Compound, Symmetry, Functional, Result
Mg7Be8InS16, P2, r2SCANh, magnetic moment 0.00 μB per atom
Sc₅Se₂, C2/c, r2SCAN, Im ε_inter at ħω = 3 eV 7.2; Im ε_inter at ħω = 5 eV 6.0